Simulation summary

* tetragonal Ba₂Pd₄GeAs₃ [#115]: r²SCAN density of states at the Fermi level 0.56 per eV per atom
* tetragonal Ta-Cr-Fe compound Ta₅Cr₄Fe [#123]: r²SCAN density of states at the Fermi level 0.64 per eV per atom